Task: estimate the a learned potential result for non-crystalline Si0.8Al0.2O1.289N0.407.
Answer: density ρ 2.577 g/cm3, number density (ρ_N) 77.220 atoms/nm³ and mean coordination number (CN) of cations 4.023